{"compound": "CuIn3P2S2", "space_group": "P-4m2, no. 115", "system": "at 300 K", "method": "DFT-r2SCAN", "upper cut-off frequency enclosing 50% of the integrated spectral thermal conductivity κ(ω) for 100 nm grains [1/cm]": 55, "upper cut-off frequency enclosing 90% of the integrated spectral thermal conductivity κ(ω) for 100 nm grains [1/cm]": 102}
{"compound": "Cu2HgSiTe2Se2", "space_group": "Fmm2, no. 42", "method": "r²SCAN+rVV10", "Pugh ratio (K/G)": 2.65, "longitudinal sound velocity [km/s]": 3.78, "v_t [km/s]": 1.90, "v_m [km/s]": 2.13, "Debye characteristic temperature [K]": 217, "minimal lattice thermal conductivity (k_min) [W m-1 K-1]": 0.49}
{"compound": "Sb4Se3S3", "space_group": "Pmc2_1, no. 26", "system": "tellurium dopant on an antimony site (Te_Sb), site 2b at 0.5 0.21 0.62", "method": "r²SCAN+rVV10 with HSE06 band edges", "zero-phonon energy for hole capture at a centre of charge -1 [eV]": 0.84, "classical barrier for nonradiative hole capture in charge state -1 [eV]": 0.02}
{"compound": "RbThTe2Cl", "space_group": "P2_1/m, no. 11", "method": "r²SCAN+rVV10", "mean Rb Bader volume [Å3]": 29.1, "mean Th Bader volume [Å3]": 23.5, "mean Te Bader volume [Å3]": 51.6, "mean Cl Bader volume [Å3]": 37.0}
{"compound": "C15H11IO2S", "space_group": "P-1, no. 2", "method": "r²SCAN+rVV10", "hull distance [meV/atom]": 240, "cohesive energy per atom [eV/atom]": 5.11, "ρ_calc [g/cc]": 1.93, "DFT+SOC formation energy [eV/atom]": -0.053}
{"compound": "Ba2OF2", "space_group": "Ibam, no. 72", "method": "DFT-r2SCAN", "formation enthalpy [eV/atom]": -3.5}
{"compound": "La2HfO5", "space_group": "Pnma, no. 62", "system": "free holes", "method": "HSE06 + spin-orbit coupling", "thermopower S with 1e+18 carriers/cm³ at 600 K [μV/K]": 794, "thermopower S with 1e+19 carriers/cm³ at 600 K [μV/K]": 596, "thermopower S with 1e+20 carriers/cm³ at 600 K [μV/K]": 398, "thermopower S with 1e+21 carriers/cm³ at 600 K [μV/K]": 201}
{"compound": "Rb2NaVCl6", "space_group": "Fm-3m, no. 225", "method": "r²SCAN+U+rVV10", "hull distance [meV/atom]": 0.0, "ρ_calc [g/cc]": 2.94}
{"compound": "NpOSe", "space_group": "P4/nmm, no. 129", "method": "DFT-r2SCAN", "lightness (L*)": 65, "a* coordinate in CIELAB color space": -1, "yellowness (b*)": 2, "CIELAB chroma": 3}
{"compound": "MoAs2", "space_group": "C2/m, no. 12", "method": "MACE-MPA-0 (machine-learned potential)", "lowest optical phonon frequency at Γ (imaginary shown as negative) [1/cm]": 132.6}
{"compound": "ScPd6Ga2", "space_group": "C2/m, no. 12", "method": "DFT-r2SCAN", "⟨ε_2^inter⟩ (800–2500 nm)": 33}
{"compound": "KInCl3", "space_group": "P-3, no. 147", "method": "r²SCAN+rVV10", "formation enthalpy [eV/atom]": -1.8}
{"compound": "In0.6875Al0.3125As/GaSb on GaSb(001)", "method": "HSE06 + spin-orbit coupling", "electron barrier from In0.6875Al0.3125As into GaSb [eV]": 0.495, "hole barrier from In0.6875Al0.3125As into GaSb [eV]": -0.609, "calculated E_g(In0.6875Al0.3125As) [eV]": 0.704, "calculated E_g(GaSb) [eV]": 0.589}
{"compound": "CoCl3", "space_group": "C2/m", "method": "DD-RSH-CAM", "calculated energy band gap [eV]": 4.4}
{"compound": "Tl3PS4", "space_group": "Pnma", "method": "r²SCAN + spin-orbit coupling", "VB spin splitting [meV]": 0.00, "valence-band spin-splitting strength α_v [eV Å]": 0.00, "conduction-band spin splitting Δ_c [meV]": 0.00, "conduction-band spin-splitting constant α [eV Å]": 0.00}
{"compound": "TiO2-II(001) surface", "space_group": "Pbcn, no. 60", "system": "outermost layer O, subsurface Ti", "method": "DFT-r2SCAN", "position of filled surface states above the valence band edge [eV]": 0.20, "directionally averaged tensile surface stress [N/m]": 0.4}
{"compound": "Sr4HfTiO8", "space_group": "C2/m, no. 12", "method": "DFT-r2SCAN", "magnetic moment per atom [μB per atom]": 0.0}
{"compound": "Cu2HgSiTeS3", "space_group": "Cm, no. 8", "method": "DFT-r2SCAN", "RMS atomic displacement (S, a axis, 298 K) [Å]": 0.099, "u_rms,∥c(S, 298 K) [Å]": 0.100}
{"compound": "TlVO2(TeO3)", "space_group": "Pna2_1, no. 33", "method": "DFT-r2SCAN", "EFG tensor eigenvalue V_zz for Te [×10²¹ V/m²]": -50.1, "quadrupole asymmetry parameter for tellurium": 0.18}
{"compound": "Sr2PbHfO6", "space_group": "P21/c", "method": "DFT-r2SCAN", "formation enthalpy [eV/atom]": -2.8}
{"compound": "Mn2RuInN", "space_group": "P4/mmm, no. 123", "method": "PBEsol+DMFT", "largest lasting magnetic moment of any d shell in the paramagnetic regime [Bohr magnetons]": 2.337, "instantaneous d-shell moment (maximum over sites) [Bohr magnetons]": 2.860}
{"compound": "a-Al0.62Zr0.24Mg0.14O1.55", "method": "r²SCAN+rVV10", "remark": "a learned potential made the glass", "high-frequency dielectric constant": 3.29, "static permittivity ε_s": 11.4}
{"compound": "ScIrGa3", "space_group": "Pm-3m, no. 221", "method": "DFT-r2SCAN", "lightness (L*)": 75, "a* coordinate in CIELAB color space": -2, "yellowness (b*)": 1, "CIELAB chroma": 2}
{"compound": "Mg3MnNi8", "space_group": "R3m, no. 160", "method": "DFT-r2SCAN", "saturation magnetic polarisation J_s [T]": 0.57, "spin polarization P at the Fermi energy [%]": -51}